Simulation summary

Crystal	Symmetry	Method	Result
InGa2AlP3As	Cm	SevenNet-l3i5 (machine-learned potential)	volume of the unit cell 727.5 Å³; number of formula units Z 4
In1 P1 Te1 Zn1	No. 160	r²SCANh	cell volume (hexagonal axes) 323.6 Å³; number of atoms in the cell 12
Cr1 Fe2 Ru1	No. 123	SevenNet-l3i5 (machine-learned potential)	cell volume (4 atoms) 47.04 Å³
Co1 O6 Pd1 Sr1	No. 162	GGA-PBEsol	unit cell volume (Z = 2) 231.6 Å³; volume per atom 12.86 Å³
Ti5TaAl2C4	P-3m1	HISS	conventional cell volume 150.4 Å³; number of formula units Z 1
ordered In1.5Ga0.5O3	No. 146	GGA-PBEsol	unit-cell volume (hexagonal axes, 30 atoms) 357.9 Å³
WZ gallium monoarsenide	-	GFN1-xTB (tight binding)	unit cell volume 96.26 Å³; number of formula units Z 2; volume per atom 24.06 Å³
As2 In5 O2 P1 S1	No. 25	LDA	unit cell volume 275.2 Å³; number of formula units Z 1
O6 S1 Sr1 Zr1	No. 149	r²SCAN	volume of the unit cell (Z = 1) 118.0 Å³
Mo4 Ni1 W1	No. 2	HISS	unit-cell volume 88.34 Å³; number of formula units Z 1
Mn1 Ni8 Sb1	No. 83	GGA-PBE	unit cell volume (10 atoms) 118.9 Å³; volume per atom 11.89 Å³
cadmium dichloride	No. 166	optB86b-vdW	volume of the unit cell (hexagonal axes) 223.9 Å³; number of atoms in the cell 9; volume per atom 24.88 Å³
Ru2 Ti3 Tl3	No. 189	GGA-PBEsol	cell volume 141.5 Å³; number of formula units Z 1
Hf2 Ni3 Pt3 Zn3 Zr1	No. 44	r²SCAN+rVV10	volume of the conventional unit cell 359.5 Å³; number of atoms in the cell 24; volume per atom 14.98 Å³
Co1 Pd3	No. 194	MEAM (force field)	cell volume V (8 atoms) 109.0 Å³
KScTi2O6	Amm2	MACE-MPA-0 (machine-learned potential)	cell volume V (Z = 2) 246.5 Å³
Al1 Cu1 Pt1	No. 44	PET-OMat-S (machine-learned potential)	conventional cell volume 82.81 Å³; number of atoms in the cell 6
Cd4 O8 Si1 Sn1	No. 12	GGA-PBEsol	conventional cell volume 363.2 Å³; number of formula units Z 2
aluminium thiophosphate	No. 82	GGA-PBEsol	conventional cell volume 262.6 Å³; number of formula units Z 2
C2 Cr2 N3 Ti3	No. 160	GGA-PBEsol	unit cell volume (hexagonal axes) 273.9 Å³; number of atoms in the cell 30; volume per atom 9.130 Å³
Zn2Si2As3P	C2	r²SCAN	unit cell volume 332.6 Å³; number of atoms in the cell 16; volume per atom 20.79 Å³
Au2 In1 Sn7	No. 1	GGA-PBEsol	unit-cell volume (10 atoms) 247.2 Å³
BaAuSn	Imm2	GGA-PBEsol	volume of the unit cell 336.5 Å³; number of formula units Z 4; volume per atom 28.04 Å³
S1 Se3 Sn2	No. 164	PBE+D3(BJ)	unit-cell volume 297.4 Å³; number of formula units Z 2
ZrTi2O6	C2/m	r²SCAN	cell volume V 207.7 Å³; number of atoms in the cell 18
As1 Cs4 I1	No. 26	r²SCAN+rVV10	volume of the conventional unit cell (12 atoms) 585.7 Å³
Cd2 S2 Se1 Zn1	No. 156	GGA-PBEsol	unit cell volume 142.9 Å³; number of formula units Z 1
Ba1 Bi1 F1 Mg1	No. 129	r²SCAN+rVV10	unit cell volume (8 atoms) 211.4 Å³
B4 Er1 Ir4	No. 137	r²SCAN	conventional cell volume 213.1 Å³; number of atoms in the cell 18
In2 Rh1 Y1	No. 63	r²SCAN	unit cell volume (Z = 4) 347.0 Å³; volume per atom 21.69 Å³
Ag2 Cu1 N1 Te4	No. 113	GGA-PBEsol	cell volume 395.1 Å³; number of formula units Z 2; volume per atom 24.69 Å³
C8H16N4O5	No. 4	r²SCAN+rVV10	cell volume 533.9 Å³; number of atoms in the cell 66; volume per atom 8.090 Å³